Computed values

1. C₂VZr (R-3m, No. 166): SevenNet-l3i5 (machine-learned potential) unit cell volume (hexagonal axes) 132.1 Å³, number of atoms in the cell 12, volume per atom 11.01 Å³
2. HfZrAu4Cu2Zn4 (C2/m): SevenNet-l3i5 (machine-learned potential) (remark: doubtful: it relaxed to a cell whose proportions differ from the given one's by over 8%) unit cell volume 403.2 Å³, number of formula units Z 2, volume per atom 16.80 Å³
3. Y8O8STe3 (P4/mmm): PBEsol unit cell volume 361.6 Å³, number of formula units Z 1
4. CuF₅Mg₃Sb (P1, No. 1): r2SCAN+rVV10 unit cell volume (Z = 8) 1055 Å³, volume per atom 13.19 Å³